| compound | symmetry | case | functional | remark | result |
|---|---|---|---|---|---|
| wurtzite zinc oxide | P63mc | Na on the Zn site adjacent to Si on the Zn site | HSE06 | a level of Na_Zn may be missing | binding energy (positive if they attract) (Fermi level at the valence band's top) 1.14 eV; binding energy (positive if they attract) (Fermi level at mid-gap) 1.14 eV; binding energy (positive if they attract) (Fermi level at the conduction band's bottom) 1.14 eV; binding energy (positive if they attract) (between neutral defects) 3.67 eV |
| MgO | Fm-3m | Ga on Mg's site next to Li on Mg's site | HSE06 | - | binding energy (positive if they attract) (Fermi level at the valence band's top) 0.10 eV; binding energy (positive if they attract) (Fermi level at mid-gap) 0.46 eV; binding energy (positive if they attract) (Fermi level at the conduction band's bottom) -0.37 eV; binding energy (positive if they attract) (between neutral defects) 6.00 eV |
| sapphire (alumina) | - | Cl on the O site adjacent to Si on the Al site | PBE0 | some electrons of Si_Al(-2) may be the host's own | binding energy (positive if they attract) (Cl_O(+1) + Si_Al(-2) → Cl_O–Si_Al(-1)) 2.00 eV |
| bixbyite indium oxide | Ia-3 | Mg on the In site adjacent to a vacant In site | r²SCAN | Mg_In–v_In(+2) can rearrange into a lower defect; the host may rearrange around Mg_In–v_In(+2); v_In(+2) can rearrange into a lower defect; the host may rearrange around v_In(+2) | binding energy (positive if they attract) (Mg_In(0) + v_In(+2) → Mg_In–v_In(+2)) 0.90 eV |
| monoclinic hafnium oxide | P21/c | Al on the Hf site adjacent to La on the Hf site | PBE0 | the host may rearrange around Al_Hf–La_Hf(0) | binding energy (positive if they attract) (Al_Hf(0) + La_Hf(0) → Al_Hf–La_Hf(0)) 2.11 eV |
| wurtzite aluminum nitride | P63mc | Ge on the Al site adjacent to Zn on the Al site | r²SCAN | - | binding energy (positive if they attract) (Ge_Al(+1) + Zn_Al(0) → Ge_Al–Zn_Al(+1)) 0.11 eV; binding energy (positive if they attract) (Ge_Al(+1) + Zn_Al(-1) → Ge_Al–Zn_Al(0)) 0.60 eV; binding energy (positive if they attract) (Ge_Al(-1) + Zn_Al(-1) → Ge_Al–Zn_Al(-2)) -0.26 eV |
| zinc blende cadmium telluride | F-43m | Ag on the Cd site adjacent to a vacant Te site | r²SCAN | - | binding energy (positive if they attract) (Ag_Cd(-1) + v_Te(+2) → Ag_Cd–v_Te(+1)) 0.79 eV; binding energy (positive if they attract) (Ag_Cd(-1) + v_Te(0) → Ag_Cd–v_Te(-1)) 0.39 eV |
| monoclinic IGZO (InGaZnO4) | P2/m | Sn on the In site adjacent to a vacant Ga site, chemically ordered alloy | HSE06 | v_Ga can rearrange into a lower defect | binding energy (positive if they attract) (Fermi level at the conduction band's bottom) 1.04 eV |